compound; symmetry; method; result
trigonal Ga3AsSb2; P3m1; GGA-PBEsol; "volume of the unit cell (6 atoms) 159.6 Å³; volume per atom 26.60 Å³"
TlKMnF4; I4mm; GGA-PBEsol; unit cell volume (Z = 2) 235.2 Å³
In4NPAs2; P-4m2; SCAN; "cell volume 190.5 Å³; number of formula units Z 1; volume per atom 23.82 Å³"
tetragonal LuMo2Ga4; I4/mmm; r²SCAN; volume of the conventional unit cell (Z = 2) 230.3 Å³
triclinic Cd4Hg2SSe5; P1; r²SCAN; unit cell volume (12 atoms) 341.9 Å³
Tm2CdS4; Fd-3m; r²SCAN; "unit cell volume 1371 Å³; number of formula units Z 8"
hexagonal ZrMn6GaGe5; P-6m2; r²SCAN; "unit cell volume (Z = 1) 185.1 Å³; volume per atom 14.24 Å³"
Cu2CdSnS2Se2; C2; MACE-MPA-0 (machine-learned potential); "unit cell volume 376.1 Å³; number of formula units Z 2; volume per atom 23.51 Å³"
α-Ca(BH4)2; Fddd; r²SCAN; "unit cell volume 834.2 Å³; number of formula units Z 8"
trigonal CaGe2; P-3m1; r²SCAN; unit cell volume (12 atoms) 283.9 Å³
Cd5ZnS3Se3; R3; r²SCAN; "unit cell volume (hexagonal axes) 934.4 Å³; number of atoms in the cell 36"
cubic GaP; -; PET-OMAD-S (machine-learned potential); "cell volume (Z = 4) 160.9 Å³; volume per atom 20.11 Å³"
trigonal ScCu2InO4; P-3m1; GGA-PBEsol; "conventional cell volume (8 atoms) 104.6 Å³; volume per atom 13.07 Å³"
monoclinic Pb3Se2I2; C2/m; r²SCAN; "cell volume 523.4 Å³; number of atoms in the cell 14; volume per atom 37.39 Å³"
monoclinic Mg2Pd2Al; C2/m; HSE; "unit cell volume 174.3 Å³; number of atoms in the cell 10; volume per atom 17.43 Å³"
ZrFeRhGa; F-43m; GGA-PBEsol; "unit cell volume 229.9 Å³; number of formula units Z 4; volume per atom 14.37 Å³"